Simulation summary

Compound	Symmetry	Theory	Result
Zr8Co2NiPt	P422, #89	HSE06	volume of the conventional unit cell (Z = 1) 224.8 Å³
Ba2CdSe2F2	P-4m2, #115	r2SCAN	volume of the conventional unit cell (7 atoms) 175.8 Å³
Cu7AgIn	Imm2, #44	PBEsol	volume of the conventional unit cell (18 atoms) 235.2 Å³
GeSi5	P3m1, #156	GFN1-xTB (tight binding)	volume of the conventional unit cell 134.0 Å³; number of atoms in the cell 6
Gd2Rh2CdSn3	Cmcm, #63	PBE+U	volume of the conventional unit cell 739.5 Å³; number of atoms in the cell 32
AgBC4P2N2	Cmm2, #35	r2SCAN	volume of the conventional unit cell (Z = 2) 449.2 Å³; volume per atom 22.46 Å³
Zn2AsBr	R3m, #160	PBE+rVV10L	volume of the conventional unit cell (hexagonal axes) 311.3 Å³; number of atoms in the cell 12
Pd2SbI2	R3m	r²SCAN+rVV10	volume of the conventional unit cell (hexagonal axes) 394.3 Å³; number of atoms in the cell 15